When RbAu(N3)4 [C2/c] is calculated with r2SCAN, the electron density of states mass is 6.3 m_e, the effective density of conduction states at 300 K is 4e+20 per cm³, the distance to the next conduction band is 0.00 eV, the hole mass is 7.1 m_e, the hole density of states mass is 11 m_e and the effective density of valence states at 300 K is 8.8e+20 per cm³.
We ran r2SCAN on Be2TeSe [P-4m2] and found that its electron density of states mass is 0.36 m_e, its effective density of conduction states at 300 K is 5.4e+18 per cm³, its distance to the next conduction band is 1.27 eV, its hole mass is 0.40 m_e, its hole density of states mass is 1.1 m_e and its effective density of valence states at 300 K is 2.7e+19 per cm³.
We ran r2SCAN on tetragonal LaOCl [P4/nmm] and found that its electron density of states mass is 0.83 m_e, its effective density of conduction states at 300 K is 1.9e+19 per cm³, its distance to the next conduction band is 0.68 eV, its hole mass is 2.1 m_e, its hole density of states mass is 8.2 m_e and its effective density of valence states at 300 K is 5.9e+20 per cm³.
We ran r2SCAN+rVV10 on rhombohedral FrKBr<sub>2</sub> [R-3m, rhombohedral] and found that its electron density of states mass is 0.36 m_e, its effective density of conduction states at 300 K is 5.5e+18 per cm³, its distance to the next conduction band is 1.93 eV, its hole mass is 3.5 m_e, its hole density of states mass is 5.0 m_e and its effective density of valence states at 300 K is 2.8e+20 per cm³.